{"compound": "tetragonal Li1 Ni2 O4 Sc1", "space_group": "P4/mmm", "method": "PET-OMat-S (machine-learned potential)", "unit cell volume [Å³]": 82.14, "number of atoms in the cell": 8, "volume per atom [Å³]": 10.27}
{"compound": "Ga5N2PAs2", "space_group": "R3m", "method": "HSE03", "volume of the conventional unit cell (hexagonal axes, 30 atoms) [Å³]": 526.6}
{"compound": "cubic Cd1 Mg3 O4", "space_group": "Pm3̄m", "method": "DFT (r2SCAN)", "unit-cell volume [Å³]": 84.75, "number of formula units Z": 1, "volume per atom [Å³]": 10.59}
{"compound": "trigonal As6 Cu6 Hf2 Ti1", "space_group": "P3̄1m", "method": "DFT-PBEsol", "cell volume V [Å³]": 244.0, "number of atoms in the cell": 15, "volume per atom [Å³]": 16.26}
{"compound": "cubic Al1 Fe1 Ho1 Pr3", "space_group": "F4̄3m", "method": "DFT-PBE", "cell volume [Å³]": 2537, "number of formula units Z": 16}
{"compound": "tetragonal Fe2 La1 P1 Si1", "space_group": "I4mm", "method": "SevenNet-l3i5 (machine-learned potential)", "unit cell volume [Å³]": 159.5, "number of formula units Z": 2}
{"compound": "NiPd9Pt2", "space_group": "P4/mmm", "method": "DFT (r2SCAN)", "volume of the unit cell (12 atoms) [Å³]": 176.4}
{"compound": "Ru7Rh2", "space_group": "P-31m", "method": "DFT (r2SCAN)", "cell volume [Å³]": 122.2, "number of atoms in the cell": 9}
{"compound": "rhombohedral Hg1 Mg3 S2 Se2", "space_group": "R3m", "method": "DFT (r2SCAN)", "volume of the unit cell (hexagonal axes, 24 atoms) [Å³]": 606.5, "volume per atom [Å³]": 25.27}
{"compound": "tetragonal Au1 Hf2 Rh1", "space_group": "P4/mmm", "method": "DFT-PBEsol", "unit cell volume [Å³]": 71.50, "number of atoms in the cell": 4}
{"compound": "hexagonal Cu1 Gd1 In1", "space_group": "P6̄2m", "method": "DFT (r2SCAN)", "unit cell volume (Z = 3) [Å³]": 192.0}
{"compound": "orthorhombic C1 Co1 Ta1", "space_group": "Pnma", "method": "DFT (r2SCAN)", "conventional cell volume (12 atoms) [Å³]": 122.6}
{"compound": "orthorhombic Ca2 Ga1 Sn1", "space_group": "Amm2", "method": "DFT-PBEsol", "cell volume [Å³]": 220.1, "number of formula units Z": 2}
{"compound": "rhombohedral Bi1 S2 Tl1", "space_group": "R3̄m", "method": "DFT (r2SCAN)", "unit-cell volume (hexagonal axes, 12 atoms) [Å³]": 327.8, "volume per atom [Å³]": 27.32}
{"compound": "tetragonal Ga2 Ir1 Pd1 Sr1", "space_group": "P4/nmm", "method": "DFT (r2SCAN)", "volume of the unit cell [Å³]": 194.3, "number of atoms in the cell": 10}
{"compound": "hexagonal Ca3 Se1 Te2", "space_group": "P6̄m2", "method": "PBEsol+D3(BJ)", "volume of the conventional unit cell [Å³]": 169.1, "number of atoms in the cell": 6, "volume per atom [Å³]": 28.18}
{"compound": "scheelite-type PbWO4", "space_group": "I41/a", "method": "PET-MAD (a learned potential that was trained on r2SCAN), at its own relaxed structure and not DFT's", "cell volume V (24 atoms) [Å³]": 359.3}
{"compound": "SiO2", "space_group": "P21", "method": "DFT (r2SCAN)", "cell volume (Z = 4) [Å³]": 179.3}
{"compound": "Zn2CdHgS4", "space_group": "P-42m", "method": "PET-OMat-S (machine-learned potential)", "unit-cell volume [Å³]": 185.5, "number of formula units Z": 1, "volume per atom [Å³]": 23.18}
{"compound": "monoclinic Al2 Ga2 P1 Sb3", "space_group": "C2", "method": "DFT-PBEsol", "unit cell volume [Å³]": 423.9, "number of atoms in the cell": 16}
{"compound": "monoclinic Ba1 Co1 Mn1 O1 S2", "space_group": "P2₁/m", "method": "DFT (r2SCAN)", "unit cell volume [Å³]": 252.4, "number of formula units Z": 2}
{"compound": "hexagonal In1 Mo3 N5", "space_group": "P6₃/mmc", "method": "DFT (r2SCAN)", "cell volume V [Å³]": 397.4, "number of atoms in the cell": 36, "volume per atom [Å³]": 11.04}
{"compound": "Mg3Rh2", "space_group": "I4/mmm", "method": "DFT (r2SCAN)", "unit-cell volume [Å³]": 159.2, "number of formula units Z": 2}
{"compound": "monoclinic B1 Cl1 K4 N2", "space_group": "P2₁/c", "method": "DFT (r2SCAN)", "unit cell volume (Z = 4) [Å³]": 774.1}